First-principles data

Rb4MoS4 [No. 215] / r2SCAN / unit cell volume 297.5 Å³ / number of formula units Z 1